{"compound": "intermetallic Cu2Au4Zn3", "space_group": "No. 12", "method": "r2SCAN", "distance to the convex hull [meV per atom]": 18, "cohesive energy [eV/atom]": 3.03, "density of states at the Fermi energy [per eV per atom]": 0.26, "bare Sommerfeld coefficient [mJ/(mol K²)]": 5.49, "volumetric mass density [g cm⁻³]": 13.66, "formation energy per atom including spin-orbit coupling [eV/atom]": -0.164}
{"compound": "intermetallic Zn5Al", "space_group": "No. 65", "method": "r2SCAN", "distance to the convex hull [meV per atom]": 37, "cohesive energy [eV/atom]": 1.79, "density of states at the Fermi energy [per eV per atom]": 0.30, "bare Sommerfeld coefficient [mJ/(mol K²)]": 4.26, "volumetric mass density [g cm⁻³]": 6.66}